Simulation summary

At the MACE-MPA-0 (machine-learned potential) level, ordered Hf0.8Ti0.2C(100) surface (I4/m) (3.6 Å thick layer) shows a surface energy of 2.6 J/m2.
At the r2SCAN level, ordered NaHg0.5Cd0.5F3 (P2_1/c) shows a volume of 14 Å³/atom.
At the PET-OMAD-S (machine-learned potential) level, Hf2Ti3Pt (R-3m) shows a lowest optical phonon at the zone centre (negative if imaginary) of 53.52 cm⁻¹.
According to HSE06, Si incorporated on the Al site in a-Al50N50 (avg. over sites) (remark: this method missed its lab check in oxides; a learned potential made the glass; only 2 of 6 sites gave a value) has a vertical level above valence band (charge 0 to +1) of 1.14 eV, a vertical level below conduction band (charge 0 to +1) of 2.37 eV, a vertical level above valence band (charge 0 to -1) of 3.87 eV and a vertical level below conduction band (charge 0 to -1) of -0.35 eV.
At the r2SCAN+rVV10 level, Zr2Te3 (C2/m) shows a colour CIELAB (L*) of 67, a colour CIELAB (a*) of 1, a colour CIELAB (b*) of 3 and a colour CIELAB (C*) of 3.
According to r2SCAN, MoSi2-type FeAl2 (I4/mmm) has a volume of 13 Å³/atom.
According to HSE06, SnCa2Se4 (Pbam) has a calculated band gap of 0.9 eV.
At the TASK level, Sn2ZrHf2S10 (P-3m1) shows a hole mass (harmonic mean over directions) of 1.240 m_e.
At the r2SCAN level, ZrK2TeO6 (Fm-3m) shows a nearest neighbours (Te–O) of 1.93 Å, a nearest neighbours (Zr–O) of 2.09 Å and a nearest neighbours (K–O) of 2.84 Å.
According to r2SCAN, Ru-1212 (RuCu2EuSr2O8) (P4/mmm) has a net magnetic moment of 0.0 μB/atom.
According to r2SCAN+rVV10, SrTlI3 (Cmcm) has a distance to the next valence band of 0.00 eV.
At the r2SCAN level, AuLaH (P4/nmm) shows a colour CIELAB (L*) of 64, a colour CIELAB (a*) of 10, a colour CIELAB (b*) of -5 and a colour CIELAB (C*) of 11.
At the r2SCAN+SOC level, p-type transport in AgLa3O6 (P2/m) (remark: The undoped crystal's own electrons and holes change the coefficient by 10 μV/K or more up to 10¹⁸ per cm³ at 900 K, and the second set's often at heavier doping and lower temperature too. Those values hang on the gap, and on giving electrons and holes the same relaxation time. r2SCAN usually makes a gap too narrow. HSE06 gives these bands a gap of 2.47 eV) shows a highest power factor over relaxation time (300 K) of 11 ×10¹⁰ W/(m K² s), a highest power factor over relaxation time (600 K) of 20 ×10¹⁰ W/(m K² s) and a highest power factor over relaxation time (900 K) of 23 ×10¹⁰ W/(m K² s).
According to r2SCAN+rVV10, InZr3CsSb4 (P6/mmm) has a net magnetic moment of 0.0 μB/atom.
According to r2SCAN, antimony-121 Mössbauer spectra of Sc3CSb (Cmcm) has an isomer shift against InSb (Sb) of 1.15 mm/s, a quadrupole coupling (Sb) of -6.14 mm/s, a field gradient Vzz (Sb) of 14.0 ×10²¹ V/m² and a field gradient's asymmetry (Sb) of 0.49.
According to r2SCAN with HSE06 band edges, F incorporated on the O sublattice in dolomite-type MgSnB2O6 has a zero phonon line (hole capture at charge 0) of 4.61 eV, a relaxation energy (hole capture at charge 0) of 1.57 eV, a mean phonon energy (hole capture at charge 0) of 73 meV, a lower bound on the Huang Rhys factor (hole capture at charge 0) of 21.5, a classical barrier to nonradiative capture (hole capture at charge 0) of 1.46 eV and an emission peak if radiative (hole capture at charge 0) of 3.03 eV.
At the r2SCAN level, Pd9PtAg2 (P4/mmm) shows a states at the Fermi level of 1.14 per eV per atom.
At the PBEsol level, InTiSc2 (P4/mmm) shows a bulk modulus of 79 GPa.
At the r2SCAN level, ABW-type AlCsSiO4 (remark: signs depend on the cell's orientation) shows a piezoelectric stress coefficient (e15) of -0.14 C/m², a piezoelectric stress coefficient (e24) of -0.08 C/m², a piezoelectric stress coefficient (e31) of 0.03 C/m², a piezoelectric stress coefficient (e32) of -0.36 C/m² and a piezoelectric stress coefficient (e33) of -0.07 C/m².
According to HSE06, Al incorporated on the Mg sublattice in Mg2BaSb2 (P-3m1) has a transition level above valence band (+1/0) of 1.34 eV and a transition level below conduction band (+1/0) of 0.02 eV.
At the r2SCAN level, rock-salt tin monophosphide shows an interband ε2 (0.5 eV) of 0.00, an interband ε2 (0.75 eV) of 0.00, an interband ε2 (1 eV) of 0.00, an interband ε2 (1.25 eV) of 0.03, an interband ε2 (1.5 eV) of 1.3 and an interband ε2 (2 eV) of 40.
According to r2SCAN, Au5Mn (Cmmm) has an elastic constant (C11) of 166 GPa, an elastic constant (C12) of 128 GPa, an elastic constant (C13) of 134 GPa, an elastic constant (C22) of 164 GPa, an elastic constant (C23) of 134 GPa and an elastic constant (C33) of 163 GPa.
At the r2SCAN+D3(BJ) level, Sn3Zr2Se10 (C2/m) shows a formation energy of -0.9 eV/atom.
At the r2SCAN level, HfZr2Ni (Cmcm) shows an absorption of a small sphere in water (400 to 700 nm) of 14 μm²/μm³ and an absorption of a small sphere in water (700 to 1350 nm) of 3.7 μm²/μm³.
According to r2SCAN+rVV10, a configurationally random alloy of Ba2.25Sr0.75GeO (Pnma) has a mixing energy of 12.7 meV/atom, an interaction parameter of 0.112 eV per shared site, a density of 5.27 g/cm³ and a volume above Vegard's law of 0.2 %.
At the revTPSS level, the (100) surface of GeO2 (Pnma) (7.2 Å film) (remark: doubtful: it includes the strain energy of another functional's geometry) shows a surface energy of 1.1 J/m2.
According to HSE06, Ac4N2Te2Se (C2/m) has a calculated least direct gap of 1.62 eV, a calculated band gap with spin-orbit coupling of 1.43 eV and a calculated least direct gap with spin-orbit coupling of 1.48 eV.
According to r2SCAN+rVV10, amorphous Si67B33 oxynitride with 14% N (remark: a learned potential made the glass) has a density of 2.205 g/cm³, a Young's modulus of 67.751 GPa, a mean coordination of the cations of 3.638, a mean bond length of 1.574 Å and a formation energy of -2.511 eV/atom.
At the PBEsol level, SnCu2Ag (I-4m2) (fixed AgCu2Al cell) shows a density of states within about 0.2 eV of the Fermi level of 0.238 states/eV per atom, a mean Fermi velocity of 10.51 10⁵ m/s, a Drude plasma energy (mean over directions) of 7.937 eV, a Drude plasma energy (in the basal plane) of 7.973 eV, a Drude plasma energy (along c) of 7.864 eV and a resistivity times mean free path, ρλ (mean over directions) of 9.576 10⁻¹⁶ Ω m².
At the PBEsol level, MgY2Zn (Fm-3m) shows a bulk modulus of 52 GPa.
At the PET-OMAD-S (machine-learned potential) level, RbScSe2 (R3m) shows an elastic constant C44 of 23.94 GPa, a highest zone-centre vibration of the computed cell of 271.2 cm⁻¹, a Poisson's ratio (Hill average) of 0.257, a longitudinal speed of sound in a polycrystal of 4.052 km/s, a transverse speed of sound in a polycrystal of 2.318 km/s and an elastic Debye temperature of 256.4 K.
According to PBEsol, dimagnesium silicate (P-3m1) has a mean electronic relative permittivity of 2.896, a long-wavelength refractive index (mean over directions) of 1.702 and a birefringence (extraordinary less ordinary index) of 0.027. Measurements on Mg2SiO4 (forsterite, Pnma) find a size of the birefringence of 0.035 (at 589 nm). Measurements on Mg2SiO4 (olivine) find a refractive index of 1.651 (at 589 nm, mean index).